First-principles data

r2SCAN+U gives orthorhombic Ba3Ni2O5 (space group Cmme) a unit-cell volume of 684.8 Å³, a number of formula units Z of 4 and a volume per atom of 17.12 Å³. AM05 predicts that tetragonal BeMgZn2S4 (space group P-42m) has a cell volume (8 atoms) of 149.5 Å³. DFT (LDA) predicts that rhombohedral Sn2Si7C (space group R3m) has a volume of the conventional unit cell (hexagonal axes, 30 atoms) of 593.9 Å³. DFT (r2SCAN) predicts that cubic Mn3AlC (space group Pm-3m) has a unit cell volume of 62.00 Å³, a number of formula units Z of 1 and a volume per atom of 12.40 Å³. DFT (r2SCAN) gives tetragonal YSc2TlN (space group P4/mmm) a unit-cell volume of 96.10 Å³ and a number of formula units Z of 1. MACE-MPA-0 (machine-learned potential) gives orthorhombic TaVGa (space group Imma) a volume of the unit cell of 183.8 Å³ and a number of atoms in the cell of 12. DFT-PBE gives zinc-blende GaSb (space group F-43m) a unit cell volume of 240.0 Å³ and a number of atoms in the cell of 8. DFT (r2SCAN) gives trigonal LaTiNbO6 (space group P-31c) a unit cell volume (18 atoms) of 243.2 Å³. DFT (r2SCAN) predicts that orthorhombic LaGaSnGe (space group Pmmm) has a conventional cell volume (Z = 1) of 95.20 Å³. PET-OMAD-S (machine-learned potential) predicts that tetragonal SiTa (space group I-4m2) has a cell volume (Z = 2) of 65.78 Å³. r2SCAN+rVV10 gives Be4PoSe3 (space group I-42m) a volume of the unit cell (Z = 2) of 301.4 Å³ and a volume per atom of 18.84 Å³. SevenNet-0 (machine-learned potential) predicts that orthorhombic red lead (Pb3O4) (space group Pbam) has a conventional cell volume (Z = 2) of 252.1 Å³. PET-OMAD-S (machine-learned potential) predicts that trigonal TaVN2 (space group P321) has a unit-cell volume (Z = 3) of 123.3 Å³. DFT (r2SCAN) predicts that tetragonal Sr5Sn2O9 (space group P4_2/mnm) has a volume of the conventional unit cell of 988.2 Å³ and a number of atoms in the cell of 64. DFT-PBEsol predicts that monoclinic Ca2Mg3Au2Ga (space group Cm) has a unit cell volume of 355.7 Å³ and a number of formula units Z of 2. r2SCAN+rVV10 gives triclinic AgMn(IO3)4 (space group P-1) a unit cell volume of 516.6 Å³ and a number of formula units Z of 2.